formula & space group & functional & remark & result \\
\hline
Sn3TeSeS & P21/m & r2SCAN + SOC & The undoped crystal's own electrons and holes change the coefficient by 10 μV/K or more up to 10¹⁹ per cm³ at 600 K and up to 10¹⁹ at 900 K, and the second set's often at heavier doping and lower temperature too. Those values, of which some even have their sign reversed, hang on the gap, and on giving electrons and holes the same relaxation time. r2SCAN usually makes a gap too narrow. HSE06 gives these bands a gap of 0.54 eV & thermoelectric power of the undoped crystal along its lowest-resistivity direction at room temperature 159 uV/K; thermoelectric power of the undoped crystal along its lowest-resistivity direction at 600 K 29 uV/K; zero-doping Seebeck coefficient at room temperature in the second most conductive principal direction -137 uV/K; zero-doping Seebeck coefficient at 600 K in the second most conductive principal direction -155 uV/K; zero-doping Seebeck coefficient at 900 K in the second most conductive principal direction -154 uV/K \\
Ag$_{2}$SiTe$_{3}$ & Cmc2$_{1}$, No. 36 & r2SCAN + SOC & The undoped crystal's own electrons and holes change the coefficient by 10 μV/K or more up to 10¹⁹ per cm³ at 900 K, and the second set's often at heavier doping and lower temperature too. Those values hang on the gap, and on giving electrons and holes the same relaxation time. r2SCAN usually makes a gap too narrow. HSE06 gives these bands a gap of 1.12 eV & S (undoped, 600 K) -37 uV/K; S (undoped, 900 K) 33 uV/K \\
Ba$_{3}$Si$_{4}$P$_{6}$ & P2$_{1}$/m, No. 11 & HSE06 + SOC & - & S (undoped, 600 K) -256 uV/K; S (undoped, 900 K) -258 uV/K \\
SrBi$_{2}$O$_{6}$ & P6$_{3}$/mcm, No. 193 & r2SCAN + SOC & - & a-axis Seebeck coefficient α$_{a}$ (undoped, T = 900 K) -870 uV/K; intrinsic c-axis thermopower at 900 K -447 uV/K \\
AgCuGa2Se4 & I-4 & HSE06 + SOC & - & a-axis Seebeck coefficient α$_{a}$ (undoped, T = 900 K) -528 uV/K; intrinsic c-axis thermopower at 900 K -510 uV/K \\
Ag$_{2}$CdSiTeSe$_{3}$ & Cm, No. 8 & r2SCAN + SOC & The undoped crystal's own electrons and holes change the coefficient by 10 μV/K or more up to 10¹⁸ per cm³ at 600 K and up to 10¹⁹ at 900 K, and the second set's often at heavier doping and lower temperature too. Those values, of which some even have their sign reversed, hang on the gap, and on giving electrons and holes the same relaxation time. r2SCAN usually makes a gap too narrow. HSE06 gives these bands a gap of 1.20 eV & S (undoped, 600 K) -385 uV/K; S (undoped, 900 K) -256 uV/K \\
ordered Ga$_{0.5}$Al$_{0.5}$P & I-42d, No. 122 & r2SCAN + SOC & - & S (undoped, 900 K) -155 uV/K \\
IrSe$_{2}$ & Pnma, No. 62 & r2SCAN + SOC & The undoped crystal's own electrons and holes change the coefficient by 10 μV/K or more up to 10²¹ per cm³ at 300 K, up to 10²¹ at 600 K and up to 10²¹ at 900 K, and the second set's often at heavier doping and lower temperature too. Those values hang on the overlap, and on giving electrons and holes the same relaxation time. r2SCAN can close a real gap. HSE06 gives these bands no gap & S (undoped, 300 K) 18 uV/K; S (undoped, 600 K) 18 uV/K; S (undoped, 900 K) 16 uV/K \\
Ca$_{2}$BiIrO$_{8}$ & Cmmm, No. 65 & HSE06 + SOC & The electrons are so heavy that they may hop rather than move in bands, which the calculation assumes & a-axis Seebeck coefficient α$_{a}$ (undoped, T = 600 K) 847 uV/K; a-axis Seebeck coefficient α$_{a}$ (undoped, T = 900 K) 612 uV/K; Seebeck tensor component S$_{bb}$ at 600 K without doping -119 uV/K; Seebeck tensor component S$_{bb}$ at 900 K without doping -28 uV/K; intrinsic c-axis thermopower at 600 K 808 uV/K; intrinsic c-axis thermopower at 900 K 629 uV/K \\
GaAlTe2 & P-6m2 & r2SCAN + SOC & The undoped crystal's own electrons and holes change the coefficient by 10 μV/K or more up to 10¹⁸ per cm³ at 900 K, and the second set's often at heavier doping and lower temperature too. Those values hang on the gap, and on giving electrons and holes the same relaxation time. r2SCAN usually makes a gap too narrow. HSE06 gives these bands a gap of 1.10 eV & S (undoped, 600 K) 33 uV/K \\
LaAuO & P4/nmm & HSE06 + SOC & - & a-axis Seebeck coefficient α$_{a}$ (undoped, T = 300 K) -658 uV/K; a-axis Seebeck coefficient α$_{a}$ (undoped, T = 600 K) -377 uV/K; a-axis Seebeck coefficient α$_{a}$ (undoped, T = 900 K) -254 uV/K; intrinsic c-axis thermopower at room temperature 724 uV/K; intrinsic c-axis thermopower at 600 K 452 uV/K; intrinsic c-axis thermopower at 900 K 363 uV/K \\
Ca$_{3}$Ge$_{2}$As$_{4}$ & P2$_{1}$/c, No. 14 & hybrid DFT (HSE06) & - & S (undoped, 600 K) -90 uV/K; S (undoped, 900 K) -150 uV/K \\
chalcopyrite-type ZnSiP$_{2}$ & - & r2SCAN + SOC & - & S (undoped, 900 K) -152 uV/K \\
BaPd(SO4)2 & C2/m & r2SCAN + SOC & The undoped crystal's own electrons and holes change the coefficient by 10 μV/K or more up to 10¹⁸ per cm³ at 900 K, and the second set's often at heavier doping and lower temperature too. Those values hang on the gap, and on giving electrons and holes the same relaxation time. r2SCAN usually makes a gap too narrow. HSE06 gives these bands a gap of 3.32 eV; The holes are so heavy that they may hop rather than move in bands, which the calculation assumes & thermoelectric power of the undoped crystal along its lowest-resistivity direction at 900 K -502 uV/K; zero-doping Seebeck coefficient at 900 K in the second most conductive principal direction 210 uV/K; intrinsic Seebeck coefficient along the least conductive principal axis at 900 K 508 uV/K \\
In$_{4}$P$_{6}$N$_{12}$S & Cm, No. 8 & HSE06 + SOC & - & thermoelectric power of the undoped crystal along its lowest-resistivity direction at 900 K -6 uV/K; zero-doping Seebeck coefficient at 900 K in the second most conductive principal direction 154 uV/K; intrinsic Seebeck coefficient along the least conductive principal axis at 900 K -543 uV/K \\
BiIn$_{2}$S$_{4}$ & Imma, No. 74 & r2SCAN + SOC & The undoped crystal's own electrons and holes change the coefficient by 10 μV/K or more up to 10²¹ per cm³ at 300 K, up to 10²¹ at 600 K and up to 10²¹ at 900 K, and the second set's often at heavier doping and lower temperature too. Those values, of which some even have their sign reversed, hang on the overlap, and on giving electrons and holes the same relaxation time. r2SCAN can close a real gap. HSE06 gives these bands no gap & a-axis Seebeck coefficient α$_{a}$ (undoped, T = 300 K) 1 uV/K; a-axis Seebeck coefficient α$_{a}$ (undoped, T = 600 K) 0 uV/K; a-axis Seebeck coefficient α$_{a}$ (undoped, T = 900 K) -2 uV/K; Seebeck tensor component S$_{bb}$ at room temperature without doping -7 uV/K; Seebeck tensor component S$_{bb}$ at 600 K without doping -14 uV/K; Seebeck tensor component S$_{bb}$ at 900 K without doping -19 uV/K \\
Nb(S$_{2}$)(P$_{2}$S$_{6}$) & Cmce, No. 64 & r2SCAN + SOC & The undoped crystal's own electrons and holes change the coefficient by 10 μV/K or more up to 10¹⁸ per cm³ at 900 K, and the second set's often at heavier doping and lower temperature too. Those values hang on the gap, and on giving electrons and holes the same relaxation time. r2SCAN usually makes a gap too narrow. HSE06 gives these bands a gap of 2.25 eV; The holes are so heavy that they may hop rather than move in bands, which the calculation assumes & S (undoped, 900 K) -776 uV/K \\
SrLa$_{4}$ON$_{4}$ & I4/m, No. 87 & r2SCAN + SOC & The undoped crystal's own electrons and holes change the coefficient by 10 μV/K or more up to 10¹⁸ per cm³ at 600 K and up to 10¹⁹ at 900 K, and the second set's often at heavier doping and lower temperature too. Those values, of which some even have their sign reversed, hang on the gap, and on giving electrons and holes the same relaxation time. r2SCAN usually makes a gap too narrow. HSE06 gives these bands a gap of 1.31 eV & S (undoped, 600 K) -277 uV/K; S (undoped, 900 K) -218 uV/K \\
InGa2As3 & Cc & r2SCAN + SOC & The undoped crystal's own electrons and holes change the coefficient by 10 μV/K or more up to 10¹⁸ per cm³ at 900 K, and the second set's often at heavier doping and lower temperature too. Those values hang on the gap, and on giving electrons and holes the same relaxation time. r2SCAN usually makes a gap too narrow. HSE06 gives these bands a gap of 0.91 eV & thermoelectric power of the undoped crystal along its lowest-resistivity direction at room temperature -734 uV/K; thermoelectric power of the undoped crystal along its lowest-resistivity direction at 600 K -353 uV/K; thermoelectric power of the undoped crystal along its lowest-resistivity direction at 900 K -227 uV/K; zero-doping Seebeck coefficient at room temperature in the second most conductive principal direction -773 uV/K; zero-doping Seebeck coefficient at 600 K in the second most conductive principal direction -366 uV/K; zero-doping Seebeck coefficient at 900 K in the second most conductive principal direction -233 uV/K \\
SrP$_{3}$ & C2/m, No. 12 & r2SCAN + SOC & The undoped crystal's own electrons and holes change the coefficient by 10 μV/K or more up to 10¹⁸ per cm³ at 600 K and up to 10¹⁹ at 900 K, and the second set's often at heavier doping and lower temperature too. Those values, of which some even have their sign reversed, hang on the gap, and on giving electrons and holes the same relaxation time. r2SCAN usually makes a gap too narrow. HSE06 gives these bands a gap of 0.96 eV & S (undoped, 300 K) -157 uV/K; S (undoped, 600 K) -110 uV/K; S (undoped, 900 K) -97 uV/K \\
HfP$_{2}$ & Pnma, No. 62 & HSE06 + SOC & - & a-axis Seebeck coefficient α$_{a}$ (undoped, T = 300 K) -19 uV/K; a-axis Seebeck coefficient α$_{a}$ (undoped, T = 600 K) -36 uV/K; a-axis Seebeck coefficient α$_{a}$ (undoped, T = 900 K) -48 uV/K; Seebeck tensor component S$_{bb}$ at room temperature without doping 33 uV/K; Seebeck tensor component S$_{bb}$ at 600 K without doping 55 uV/K; Seebeck tensor component S$_{bb}$ at 900 K without doping 62 uV/K \\
CaAgBi & P63/mmc & r2SCAN + SOC & The undoped crystal's own electrons and holes change the coefficient by 10 μV/K or more up to 10²⁰ per cm³ at 300 K, up to 10²⁰ at 600 K and up to 10²⁰ at 900 K, and the second set's often at heavier doping and lower temperature too. Those values, of which some even have their sign reversed, hang on the overlap, and on giving electrons and holes the same relaxation time. r2SCAN can close a real gap. HSE06 gives these bands no gap & a-axis Seebeck coefficient α$_{a}$ (undoped, T = 300 K) -42 uV/K; a-axis Seebeck coefficient α$_{a}$ (undoped, T = 600 K) -65 uV/K; a-axis Seebeck coefficient α$_{a}$ (undoped, T = 900 K) -79 uV/K; intrinsic c-axis thermopower at room temperature -18 uV/K; intrinsic c-axis thermopower at 600 K -23 uV/K; intrinsic c-axis thermopower at 900 K -21 uV/K \\
BiMgSr2P & #36 & HSE06 + SOC & - & S (undoped, 600 K) -16 uV/K; S (undoped, 900 K) -54 uV/K \\
Ag2HgSiS4 & Pmn21 & r2SCAN + SOC & The undoped crystal's own electrons and holes change the coefficient by 10 μV/K or more up to 10¹⁸ per cm³ at 900 K, and the second set's often at heavier doping and lower temperature too. Those values hang on the gap, and on giving electrons and holes the same relaxation time. r2SCAN usually makes a gap too narrow. HSE06 gives these bands a gap of 1.65 eV & a-axis Seebeck coefficient α$_{a}$ (undoped, T = 600 K) -392 uV/K; a-axis Seebeck coefficient α$_{a}$ (undoped, T = 900 K) -295 uV/K; Seebeck tensor component S$_{bb}$ at 600 K without doping -590 uV/K; Seebeck tensor component S$_{bb}$ at 900 K without doping -425 uV/K; intrinsic c-axis thermopower at 600 K -684 uV/K; intrinsic c-axis thermopower at 900 K -463 uV/K \\
PtSiSb & Pbca & r2SCAN + SOC & The undoped crystal's own electrons and holes change the coefficient by 10 μV/K or more up to 10¹⁸ per cm³ at 300 K, up to 10¹⁹ at 600 K and up to 10²⁰ at 900 K, and the second set's often at heavier doping and lower temperature too. Those values hang on the gap, and on giving electrons and holes the same relaxation time. HSE06 gives these bands a gap of 0.40 eV & S (undoped, 300 K) 249 uV/K; S (undoped, 600 K) 163 uV/K; S (undoped, 900 K) 112 uV/K \\
YbB6 & Pm-3m & r2SCAN + SOC & The undoped crystal's own electrons and holes change the coefficient by 10 μV/K or more up to 10²¹ per cm³ at 300 K, up to 10²¹ at 600 K and up to 10²¹ at 900 K, and the second set's often at heavier doping and lower temperature too. Those values, of which some even have their sign reversed, hang on the gap, and on giving electrons and holes the same relaxation time. r2SCAN usually makes a gap too narrow; The holes are so heavy that they may hop rather than move in bands, which the calculation assumes & S (undoped, 300 K) -121 uV/K; S (undoped, 600 K) -101 uV/K; S (undoped, 900 K) -91 uV/K \\
Ag3BiCd2O6 & C2/m & r2SCAN + SOC & The undoped crystal's own electrons and holes change the coefficient by 10 μV/K or more up to 10²¹ per cm³ at 300 K, up to 10²¹ at 600 K and up to 10²¹ at 900 K, and the second set's often at heavier doping and lower temperature too. Those values, of which some even have their sign reversed, hang on the overlap, and on giving electrons and holes the same relaxation time. r2SCAN can close a real gap. HSE06 gives these bands a gap of 0.76 eV & intrinsic Seebeck coefficient along the least conductive principal axis at room temperature 7 uV/K; intrinsic Seebeck coefficient along the least conductive principal axis at 600 K 9 uV/K; intrinsic Seebeck coefficient along the least conductive principal axis at 900 K 5 uV/K \\
Si$_{3}$C & P-4m2, No. 115 & r2SCAN + SOC & The undoped crystal's own electrons and holes change the coefficient by 10 μV/K or more up to 10²⁰ per cm³ at 300 K, up to 10²¹ at 600 K and up to 10²¹ at 900 K, and the second set's often at heavier doping and lower temperature too. Those values hang on the overlap, and on giving electrons and holes the same relaxation time. r2SCAN can close a real gap. HSE06 gives these bands no gap & a-axis Seebeck coefficient α$_{a}$ (undoped, T = 300 K) 22 uV/K; a-axis Seebeck coefficient α$_{a}$ (undoped, T = 600 K) 50 uV/K; a-axis Seebeck coefficient α$_{a}$ (undoped, T = 900 K) 70 uV/K; intrinsic c-axis thermopower at room temperature -31 uV/K; intrinsic c-axis thermopower at 600 K -34 uV/K; intrinsic c-axis thermopower at 900 K -37 uV/K \\
Sn4SeS3 & Pm & r2SCAN + SOC & The undoped crystal's own electrons and holes change the coefficient by 10 μV/K or more up to 10¹⁸ per cm³ at 900 K, and the second set's often at heavier doping and lower temperature too. Those values hang on the gap, and on giving electrons and holes the same relaxation time. r2SCAN usually makes a gap too narrow. HSE06 gives these bands a gap of 0.99 eV & S (undoped, 600 K) -256 uV/K; S (undoped, 900 K) -194 uV/K \\
CuHgInTe3 & Cm & r2SCAN + SOC & The undoped crystal's own electrons and holes change the coefficient by 10 μV/K or more up to 10¹⁹ per cm³ at 300 K, up to 10¹⁹ at 600 K and up to 10²⁰ at 900 K, and the second set's often at heavier doping and lower temperature too. Those values, of which some even have their sign reversed, hang on the gap, and on giving electrons and holes the same relaxation time. r2SCAN usually makes a gap too narrow. HSE06 gives these bands a gap of 0.34 eV & S (undoped, 300 K) -73 uV/K; S (undoped, 600 K) -64 uV/K; S (undoped, 900 K) -75 uV/K \\
TaRuP & Pnma & HSE06 + SOC & - & intrinsic c-axis thermopower at room temperature 13 uV/K; intrinsic c-axis thermopower at 600 K 20 uV/K; intrinsic c-axis thermopower at 900 K 23 uV/K \\
HfAs$_{2}$ & Pnma, No. 62 & r2SCAN + SOC & The undoped crystal's own electrons and holes change the coefficient by 10 μV/K or more up to 10²⁰ per cm³ at 300 K, up to 10²⁰ at 600 K and up to 10²¹ at 900 K, and the second set's often at heavier doping and lower temperature too. Those values, of which some even have their sign reversed, hang on the overlap, and on giving electrons and holes the same relaxation time. r2SCAN can close a real gap & a-axis Seebeck coefficient α$_{a}$ (undoped, T = 300 K) -40 uV/K; a-axis Seebeck coefficient α$_{a}$ (undoped, T = 600 K) -54 uV/K; a-axis Seebeck coefficient α$_{a}$ (undoped, T = 900 K) -58 uV/K; Seebeck tensor component S$_{bb}$ at room temperature without doping 15 uV/K; Seebeck tensor component S$_{bb}$ at 600 K without doping 27 uV/K; Seebeck tensor component S$_{bb}$ at 900 K without doping 31 uV/K \\